{"formula": "RbAg3Te2", "sg": "P-1", "xc": "r²SCAN+rVV10", "density [g/cm³]": 6.55, "cohesive energy [eV/atom]": 3.01}
{"formula": "Sr3Sc2O5I2", "sg": "I4/mmm", "xc": "DD-r²SCANH with spin-orbit coupling", "excess of the least direct gap over the band gap by DD-r2SCANH [eV]": 0.00}
{"formula": "BaBi6Sr", "sg": "No. 225", "xc": "r²SCAN+rVV10", "volume [Å³ per atom]": 32.5}
{"formula": "LiPbF3", "sg": "R3c", "xc": "r²SCAN with spin-orbit coupling", "spin splitting at the valence edge in r2SCAN [meV]": 5, "Rashba coefficient of the valence edge in r2SCAN [eV Å]": 0.15, "share of the valence edge's spins on one axis in r2SCAN [%]": 99, "spin splitting at the conduction edge in r2SCAN [meV]": 6, "Rashba coefficient of the conduction edge in r2SCAN [eV Å]": 0.16}
{"formula": "Cr3Mo3Rb2S6", "sg": "No. 174", "xc": "r²SCAN+rVV10", "bulk modulus [GPa]": 40}
{"formula": "I7SeTa3", "sg": "No. 186", "xc": "HSE06", "theoretical least direct gap [eV]": 1.26}
{"formula": "FNZr", "sg": "No. 166", "xc": "r2SCAN", "net moment [μB per atom]": 0.00}
{"formula": "Ag3As2Cs3", "sg": "No. 166", "xc": "DD-r²SCANH with spin-orbit coupling", "theoretical band gap [eV]": 2.32}
{"formula": "Ga2Li", "sg": "No. 225", "xc": "PET-MAD-S 1.6 (machine-learned potential)", "bulk modulus [GPa]": 40}
{"formula": "MoSiV", "sg": "No. 216", "case": "at the lattice parameters of VCoSi", "xc": "PBE+rVV10L", "density of states within about 0.2 eV of the Fermi level [states/eV per atom]": 0.691, "mean Fermi velocity [10⁵ m/s]": 3.526, "spin polarisation near the Fermi level [%]": 26.93, "largest spin moment on one atom [μB]": 0.965}
{"formula": "Cl5CsZn2", "sg": "No. 157", "xc": "r²SCAN+rVV10", "net moment [μB per atom]": 0.00}
{"formula": "Co", "sg": "Fm-3m", "case": "(110) surface, 6.2 Å film", "xc": "r2SCAN", "remark": "doubtful: it includes the strain energy of another functional's geometry", "surface energy [J/m²]": 2.74, "observed": "Co (Fm-3m): mean surface energy 2.282 J/m² (high temperature, near melting point)"}
{"formula": "BaSb2", "sg": "P21/m", "xc": "r²SCAN+rVV10", "energy of formation [eV per atom]": -0.90}
{"formula": "BaCu4Se3", "sg": "No. 166", "xc": "HSE06", "theoretical band gap [eV]": 0.60}
{"formula": "Ag", "sg": "No. 225", "xc": "rev-vdW-DF2", "density of states within about 0.2 eV of the Fermi level [states/eV per atom]": 0.271, "mean Fermi velocity [10⁵ m/s]": 14.14, "shear modulus (Hill average) [GPa]": 29.44, "Young's modulus (Hill average) [GPa]": 80.24, "elastic constant C11 [GPa]": 118.2, "elastic constant C12 [GPa]": 87.16, "observed": "shear modulus 30 GPa (polycrystal, annealed, commercial purity), Young's modulus 75.8 GPa (fcc, average), C11 124 GPa (single crystal, 300 K), C12 92 GPa (cubic, single crystal, 298 K, adiabatic)"}
{"formula": "NaY(O2)2", "sg": "Fddd", "xc": "an optimally tuned hybrid with spin-orbit coupling", "theoretical band gap [eV]": 6.27}
{"formula": "Ge3I8Sn", "sg": "No. 166", "case": "sheet, 3L", "xc": "rVV10", "cleavage energy [J/m²]": 0.28}
{"formula": "Li4S5Y3", "sg": "No. 166", "xc": "r²SCAN+rVV10", "least plasma energy over polarisations [eV]": 0.22, "share of sunlight that a flat surface absorbs [%]": 50, "plasmonic quality −ε1/ε2 at 633 nm": 0.00, "reflectance at 633 nm [%]": 38}
{"formula": "Cl4Cs2FNbO", "sg": "No. 107", "xc": "r²SCANh", "theoretical least direct gap [eV]": 3.59, "density [g/cm³]": 3.40}
{"formula": "AlLi2Rh", "sg": "No. 216", "xc": "SCAN", "density of states within about 0.2 eV of the Fermi level [states/eV per atom]": 0.309, "mean Fermi velocity [10⁵ m/s]": 8.282}
{"formula": "DyMg4", "sg": "P21/m", "case": "no spin", "xc": "PBE", "bulk modulus [GPa]": 39}
{"formula": "CrO6Y2", "sg": "No. 68", "xc": "HSE06", "theoretical least direct gap [eV]": 2.75}
{"formula": "In8La3Pb", "sg": "No. 47", "case": "In-site Cd (Cd_In) (site 3 of 5), x_Cd = 12.5%", "xc": "r2SCAN", "remark": "doubtful", "density of states within about 0.4 eV of the Fermi level [states/eV per atom]": 0.440}
{"formula": "CCdSe3", "sg": "No. 167", "xc": "r2SCAN", "hole mass (harmonic mean over directions) [m_e]": 0.742}